HgPo (space group P3121), Cd substituting for Hg, 16.7% Cd / PBEsol / calculated energy separation between the highest filled and lowest empty states 0.140 eV
K₈BC₇ (space group C222), close dopant pair / PBEsol / calculated energy separation between the highest filled and lowest empty states 0.296 eV
In₄PAs₂Sb (space group P4̄m2), neutral Sb interstitial, periodic cell with 32 atoms / r2SCAN / calculated energy separation between the highest filled and lowest empty states 0.000 eV
Ga₂Al₂PAs₃ (space group Pmm2), neutral missing As atom (site 2 of 2), periodic cell with 32 atoms / HSE06 / calculated energy separation between the highest filled and lowest empty states 0.000 eV